Calculated properties

Calculations on Ca₂CuNSe (#123) with r²SCAN yield a m_e* (DOS) of 0.49 mₑ, an effective density of states in the conduction band at room temperature of 8.7e+18 cm^-3, an energy of the next conduction band above the lowest one of 1.27 eV, a m_h* of 0.96 mₑ, a m_dh* of 2.0 mₑ and an effective density of states in the valence band at room temperature of 7e+19 cm^-3. Calculations on SrTiF₆·2H₂O (#14) with r²SCAN yield a m_e* (DOS) of 45 mₑ, an effective density of states in the conduction band at room temperature of 7.7e+21 cm^-3, an energy of the next conduction band above the lowest one of 0.00 eV, a m_h* of 45 mₑ, a m_dh* of 21 mₑ and an effective density of states in the valence band at room temperature of 2.5e+21 cm^-3. Calculations on TlTmS₂ (#166) with r2SCAN+rVV10 yield a m_e* (DOS) of 1.9 mₑ, an effective density of states in the conduction band at room temperature of 6.7e+19 cm^-3, an energy of the next conduction band above the lowest one of 0.37 eV, a m_h* of 0.36 mₑ, a m_dh* of 0.42 mₑ and an effective density of states in the valence band at room temperature of 6.9e+18 cm^-3. Calculations on K3SnIrCl8 (Pmn21) with r2SCAN+rVV10 yield a m_e* (DOS) of 2.3 mₑ, an effective density of states in the conduction band at room temperature of 8.8e+19 cm^-3, an energy of the next conduction band above the lowest one of 0.08 eV, a m_h* of 45 mₑ, a m_dh* of 20 mₑ and an effective density of states in the valence band at room temperature of 2.2e+21 cm^-3. With r2SCAN+rVV10, we obtain for Cs₂(O₂)Br (#12) a m_e* (DOS) of 19 mₑ, an effective density of states in the conduction band at room temperature of 2.1e+21 cm^-3, a separation between the lowest conduction band and the next one of the same spin of 2.36 eV, a m_h* of 12 mₑ, a m_dh* of 9.2 mₑ and an effective density of states in the valence band at room temperature of 7.1e+20 cm^-3. With r2SCAN+U, we obtain for MnNbF₆ (#225) a m_e* (DOS) of 38 mₑ, an effective density of states in the conduction band at room temperature of 5.8e+21 cm^-3, a separation between the lowest conduction band and the next one of the same spin of 0.00 eV, a m_h* of 7.7 mₑ, a m_dh* of 8.5 mₑ and an effective density of states in the valence band at room temperature of 6.2e+20 cm^-3. Calculations on Ca₂RuIrO₆ (#12) with r²SCAN yield a m_e* (DOS) of 3.1 mₑ, an effective density of states in the conduction band at room temperature of 1.4e+20 cm^-3, a separation between the lowest conduction band and the next one of the same spin of 0.39 eV, a m_h* of 4.4 mₑ, a m_dh* of 9.4 mₑ and an effective density of states in the valence band at room temperature of 7.2e+20 cm^-3. Calculations on KSbO(OH)₄ (#2) with r²SCAN yield a m_e* (DOS) of 0.48 mₑ, an effective density of states in the conduction band at room temperature of 8.4e+18 cm^-3, an energy of the next conduction band above the lowest one of 2.21 eV, a m_h* of 5.6 mₑ, a m_dh* of 9.6 mₑ and an effective density of states in the valence band at room temperature of 7.5e+20 cm^-3. Calculations on K₃LaEr₂Se₆ (#12) with r2SCAN+rVV10 yield a m_e* (DOS) of 1.4 mₑ, an effective density of states in the conduction band at room temperature of 4.1e+19 cm^-3, an energy of the next conduction band above the lowest one of 0.26 eV, a m_h* of 0.81 mₑ, a m_dh* of 1.5 mₑ and an effective density of states in the valence band at room temperature of 4.4e+19 cm^-3. Calculations on TiP₂O₇ (#14) with r²SCAN yield a m_e* (DOS) of 3.3 mₑ, an effective density of states in the conduction band at room temperature of 1.5e+20 cm^-3, an energy of the next conduction band above the lowest one of 0.00 eV, a m_h* of 3.2 mₑ, a m_dh* of 3.6 mₑ and an effective density of states in the valence band at room temperature of 1.7e+20 cm^-3. With r2SCAN+U, we obtain for KFe(SeO₄)₂ (#12) a m_e* (DOS) of 10 mₑ, an effective density of states in the conduction band at room temperature of 8.3e+20 cm^-3, a separation between the lowest conduction band and the next one of the same spin of 0.13 eV, a m_h* of 6.5 mₑ, a m_dh* of 7.1 mₑ and an effective density of states in the valence band at room temperature of 4.8e+20 cm^-3. With r²SCAN, we obtain for CmBS₃ (#33) a m_e* (DOS) of 5.1 mₑ, an effective density of states in the conduction band at room temperature of 2.9e+20 cm^-3, a separation between the lowest conduction band and the next one of the same spin of 0.00 eV, a m_h* of 2.5 mₑ, a m_dh* of 5.0 mₑ and an effective density of states in the valence band at room temperature of 2.8e+20 cm^-3. Calculations on Ga2AlN3 (Imm2) with r²SCAN yield a m_e* (DOS) of 0.23 mₑ, an effective density of states in the conduction band at room temperature of 2.8e+18 cm^-3, an energy of the next conduction band above the lowest one of 3.05 eV, a m_h* of 1.0 mₑ, a m_dh* of 2.0 mₑ and an effective density of states in the valence band at room temperature of 7.3e+19 cm^-3. With r2SCAN+rVV10, we obtain for RbTlNbBr₆ (#15) a m_e* (DOS) of 3.1 mₑ, an effective density of states in the conduction band at room temperature of 1.4e+20 cm^-3, a separation between the lowest conduction band and the next one of the same spin of 0.00 eV, a separation between the spin-up and spin-down conduction band minima of 0.48 eV, a m_h* of 5.3 mₑ and a m_dh* of 4.9 mₑ. Calculations on Cs₃AlTe₃ (#14) with r2SCAN+rVV10 yield a m_e* (DOS) of 1.2 mₑ, an effective density of states in the conduction band at room temperature of 3.2e+19 cm^-3, an energy of the next conduction band above the lowest one of 0.09 eV, a m_h* of 6.4 mₑ, a m_dh* of 8.7 mₑ and an effective density of states in the valence band at room temperature of 6.4e+20 cm^-3. Calculations on KVCl2F2 (Cmmm) with r2SCAN+U yield a m_e* (DOS) of 11 mₑ, an effective density of states in the conduction band at room temperature of 8.5e+20 cm^-3, a separation between the lowest conduction band and the next one of the same spin of 0.01 eV, a m_h* of 17 mₑ, a m_dh* of 14 mₑ and an effective density of states in the valence band at room temperature of 1.3e+21 cm^-3. With r²SCAN, we obtain for MnAl₂Se₃S (#1) a m_e* (DOS) of 2.4 mₑ, an effective density of states in the conduction band at room temperature of 9.3e+19 cm^-3, a separation between the lowest conduction band and the next one of the same spin of 0.01 eV, a m_h* of 2.7 mₑ, a m_dh* of 5.4 mₑ and an effective density of states in the valence band at room temperature of 3.2e+20 cm^-3. Calculations on KMo(BO₃)₂ (#148) with r2SCAN+U yield a m_e* (DOS) of 3.4 mₑ, an effective density of states in the conduction band at room temperature of 1.6e+20 cm^-3, a separation between the lowest conduction band and the next one of the same spin of 0.13 eV, a m_h* of 3.3 mₑ, a m_dh* of 4.9 mₑ and an effective density of states in the valence band at room temperature of 2.7e+20 cm^-3. With r²SCAN, we obtain for Pb₂O₃ (#31) a m_e* (DOS) of 0.28 mₑ, an effective density of states in the conduction band at room temperature of 3.7e+18 cm^-3, an energy of the next conduction band above the lowest one of 1.84 eV, a m_h* of 1.3 mₑ, a m_dh* of 4.0 mₑ and an effective density of states in the valence band at room temperature of 2e+20 cm^-3. With r2SCAN+rVV10, we obtain for C₁₈H₁₄F₄I₂N₂S₂ (#2) a m_e* (DOS) of 7.1 mₑ, an effective density of states in the conduction band at room temperature of 4.7e+20 cm^-3, an energy of the next conduction band above the lowest one of 0.07 eV, a m_h* of 5.7 mₑ, a m_dh* of 7.9 mₑ and an effective density of states in the valence band at room temperature of 5.6e+20 cm^-3. With r²SCAN, we obtain for CsYMo₂O₈ (#13) a m_e* (DOS) of 3.7 mₑ, an effective density of states in the conduction band at room temperature of 1.8e+20 cm^-3, an energy of the next conduction band above the lowest one of 0.07 eV, a m_h* of 3.9 mₑ, a m_dh* of 5.0 mₑ and an effective density of states in the valence band at room temperature of 2.8e+20 cm^-3. Calculations on TlCrHfSe₄ (#10) with r2SCAN+rVV10 yield a m_e* (DOS) of 0.87 mₑ, an effective density of states in the conduction band at room temperature of 2e+19 cm^-3, a separation between the lowest conduction band and the next one of the same spin of 0.08 eV, a m_h* of 0.50 mₑ, a m_dh* of 0.93 mₑ and an effective density of states in the valence band at room temperature of 2.3e+19 cm^-3. Calculations on BiMn₃(BO₃)₄ (#5) with r2SCAN+U yield a m_e* (DOS) of 4.0 mₑ, an effective density of states in the conduction band at room temperature of 2e+20 cm^-3, a separation between the lowest conduction band and the next one of the same spin of 0.22 eV, a separation between the spin-up and spin-down conduction band minima of 0.01 eV, a m_h* of 3.5 mₑ and a m_dh* of 4.5 mₑ. Calculations on Ac2SnCl2 (P-3m1) with r2SCAN+rVV10 yield a m_e* (DOS) of 1.0 mₑ, an effective density of states in the conduction band at room temperature of 2.5e+19 cm^-3, an energy of the next conduction band above the lowest one of 1.63 eV, a m_h* of 1.1 mₑ, a m_dh* of 3.8 mₑ and an effective density of states in the valence band at room temperature of 1.9e+20 cm^-3.